DFT results

Formula	Symmetry	Functional	Computed bandgap with any SOC correction, minus the depth of the hole polaron level [eV]
Li2Ba3(O2)4	#2	derived from HSE06, and from the study of self-trapping (r²SCAN, with the carrier's self-interaction removed), with any spin-orbit correction	1.39